Calculated properties

With rVV10, we obtain for YRu3AlSn [P6/mmm] (remark: doubtful: it includes the strain energy of another functional's geometry) a ΔE vs. P-6m2 order of -3.209 meV/atom.